Computed values

| Formula | Symmetry | Functional | Result |
|---|---|---|---|
| Li4H3O3Cl | P21/m | PW91 | unit cell volume (Z = 2) 253.7 Å³; volume per atom 11.53 Å³ |
| TaNbRu₂Co₂ | Imm2, #44 | PBEsol | unit cell volume 164.1 Å³; number of atoms in the cell 12; volume per atom 13.67 Å³ |
| Hg₄CdTeSe₄ | I-4m2, #119 | r2SCAN+rVV10 | unit cell volume 600.0 Å³; number of formula units Z 2; volume per atom 30.00 Å³ |
| Au₂CuAg₃In₈ | P1, #1 | PBEsol | unit cell volume 298.3 Å³; number of formula units Z 1 |
| RuPt2Al3 | P4/mmm | r²SCAN | unit cell volume 83.52 Å³; number of formula units Z 1 |
| Pd2InTe3 | P-3m1 | r2SCAN+rVV10 | unit cell volume (Z = 2) 294.1 Å³ |
| MgSc₃Ir₂ | P4/mmm, #123 | PBEsol | unit cell volume (Z = 1) 113.4 Å³ |
| LiI | P6₃/mmc, #194 | vdW-DF2 | unit cell volume (Z = 2) 115.9 Å³ |
| NaCaTi2SiO6(PO4) | C2 | r²SCAN | unit cell volume 366.1 Å³; number of formula units Z 2; volume per atom 11.44 Å³ |
| CsRbLi₂GeO₄ | P-1, #2 | PBEsol | unit cell volume (Z = 2) 278.7 Å³ |
| cubic CdTe | - | Stillinger-Weber (force field) | unit cell volume (8 atoms) 271.8 Å³ |
| K₂Li₂CeSe₄ | C2/m, #12 | r2SCAN+rVV10 | unit cell volume (18 atoms) 468.0 Å³ |
| Y2AlCo2Ir | C2/m | SCAN+rVV10 | unit cell volume 193.2 Å³; number of formula units Z 2 |
| Hf₂Zr₃MoN₆ | P-62m, #189 | SevenNet-l3i5 (machine-learned potential) | unit cell volume (12 atoms) 141.7 Å³ |
| Ti2W2C3 | C2/m | r²SCAN | unit cell volume 157.4 Å³; number of formula units Z 2 |
| Au3VS3Se | R3m | MACE-MPA-0 (machine-learned potential) | unit cell volume (hexagonal axes) 642.1 Å³; number of formula units Z 3 |